Computed values

Task: estimate the r2SCAN meta-GGA result for the Li-Zn-Ga compound Li2ZnGa in F-43m.
Answer: smallest principal value of ħω_p 7.39 eV, second-largest principal plasma energy ħω_p as a fraction of the largest 1, planar-surface αs 27 %, visible light transmittance of a film 10 nm thick 83 %, localized surface plasmon resonance quality factor −ε1/ε2 at 633 nm 3.85 and 633 nm reflectivity 84 %

Q: What does r2SCAN meta-GGA give for C14 TaFe2?
A: The density is 12.00 g/cm3, the E_hull (compound itself excluded from the hull) is -9 meV atom⁻¹, the crystal binding energy relative to isolated atoms is 5.85 eV atom⁻¹ and the DOS at EF is 0.84 per eV per atom.

Task: estimate the r2SCAN meta-GGA result for ScAgAs2 in P4/nmm.
Answer: interband contribution to ε2 at 3 eV 15 and interband contribution to ε2 at 5 eV 7.4

Task: estimate the HSE06 hybrid DFT result for Lu4Zr3O12 (lutetium zirconium oxide) in P-1.
Answer: calculated minimum direct energy gap 5.97 eV

Task: estimate the r2SCAN meta-GGA result for La2WO6 in Pmn21 (remark: signs depend on the cell's orientation).
Answer: r13 (ionic) -0.92 pm/V, r33 (ionic) -0.69 pm/V, r51 (ionic) 0.02 pm/V, r23 (ionic) 0.27 pm/V and r42 (ionic) 0.24 pm/V

Q: What does r2SCAN meta-GGA give for C54-TiSi2(010)/Si(001) interface with Ge substituted for Si (1.35×10¹⁴ atoms/cm²) (remark: an idealized interface; this method failed its lab check)?
A: The ΔΦBn (doped − undoped) is 0.00 eV.

Task: estimate the HSE03 result for Mn3Pt2Ni5 in Pmmm.
Answer: calculated energy gap 0.0 eV

Task: estimate the DFT-LDA result for C8H7BrO2 in P-1 (at 2 GPa).
Answer: calculated lowest direct bandgap 2.081 eV